Crystal	Symmetry	System	Method	Result
Al2(CN2)3	R-3c	S on N's site	r2SCAN with HSE06 band edges	FWHM at 300 K of the luminescence from hole capture by a centre of charge -1 0.73 eV
Ca4Au4AsP3	Imm2	-	PET-OMat-S+D3(BJ) (machine-learned potential)	transverse sound velocity vt of the polycrystalline aggregate 2.246 km/s; Debye temperature (elastic) 272.4 K